Simulation summary

crystal	symmetry	functional	mean linear thermal expansion at 300 K by HSE06 [10⁻⁶/K]	mean linear thermal expansion from 300 to 1000 K by HSE06 [10⁻⁶/K]	mean Grüneisen parameter at 300 K by HSE06	thermal pressure coefficient at 300 K by HSE06 [MPa/K]	Reuss bulk modulus at 300 K by HSE06 [GPa]	heat capacity at constant pressure at 300 K by HSE06 [J/(mol K)]
trigonal CaAs2O6	P-31m, no. 162	first-order quasi-harmonic phonons in HSE06 (with r²SCAN's k-mesh correction)	6.0	7.5	0.86	2.11	116.0	153.9